{"formula": "RbBaPaSe4", "sg": "I4mm", "xc": "r2SCAN+rVV10", "quadrupole coupling size (Ba) [MHz]": 31.5, "highest NQR line (Ba) [MHz]": 15.8, "field gradient Vzz (Pa) [×10²¹ V/m²]": -17.1, "field gradient's asymmetry (Pa)": 0.00}
{"formula": "AlZn₂Au₂MgSc₂", "sg": "#115", "xc": "r2SCAN", "quadrupole coupling size (Zn) [MHz]": 0.130, "highest NQR line (Zn) [MHz]": 0.039, "field gradient Vzz (Al) [×10²¹ V/m²]": 0.25, "field gradient's asymmetry (Al)": 0.00, "quadrupole coupling size (Al) [MHz]": 0.893, "highest NQR line (Al) [MHz]": 0.268}
{"formula": "Co₂HfSc", "sg": "#123", "xc": "r2SCAN", "quadrupole coupling size (Hf) [MHz]": 283, "highest NQR line (Hf) [MHz]": 60.6, "field gradient Vzz (Co) [×10²¹ V/m²]": -0.15, "field gradient's asymmetry (Co)": 0.15, "quadrupole coupling size (Co) [MHz]": 1.56, "highest NQR line (Co) [MHz]": 0.333}
{"formula": "Zn₉Hf₂La", "sg": "#166", "xc": "r2SCAN", "quadrupole coupling size (Hf) [MHz]": 518, "highest NQR line (Hf) [MHz]": 111}